Calculated properties

SevenNet-0 (machine-learned potential) gives Nb2CrFe (P4/mmm) a unit cell volume (4 atoms) of 57.45 Å³. DFT-PBE gives As1 Ga1 In1 Sb1 (No. 160) a unit cell volume (hexagonal axes) of 364.7 Å³ and a number of formula units Z of 3. DFT-r2SCAN gives Ni2ZrGe (P63/mmc) a unit cell volume of 113.9 Å³ and a number of atoms in the cell of 8. MACE-MPA-0 (machine-learned potential) predicts that Ge2 In4 La3 (No. 12) has a unit cell volume of 506.7 Å³, a number of formula units Z of 2 and a volume per atom of 28.15 Å³. DFT-PBEsol predicts that Ru2 Ti1 W1 (No. 123) has a unit cell volume of 57.26 Å³ and a number of atoms in the cell of 4. DFT-r2SCAN predicts that Hf5 N4 (No. 166) has a unit cell volume (hexagonal axes) of 347.2 Å³ and a number of atoms in the cell of 27. SCAN gives In1 Ru1 Sc1 Ti1 (No. 99) a unit cell volume (Z = 1) of 71.57 Å³ and a volume per atom of 17.89 Å³. DFT-r2SCAN predicts that CaMn3Al9 (C2/m) has a unit cell volume (Z = 2) of 416.8 Å³. DFT-PBEsol gives Bi1 O4 Sb1 (No. 63) a unit cell volume (Z = 4) of 347.0 Å³. optB88-vdW predicts that Al3 Ni5 (No. 65) has a unit cell volume of 186.6 Å³, a number of formula units Z of 2 and a volume per atom of 11.66 Å³. DFT-r2SCAN gives Hg2 Li10 S7 (No. 42) a unit cell volume (Z = 4) of 1361 Å³. DFT-r2SCAN gives Nb2 Ni3 Ti1 (No. 123) a unit cell volume (Z = 1) of 82.41 Å³ and a volume per atom of 13.73 Å³.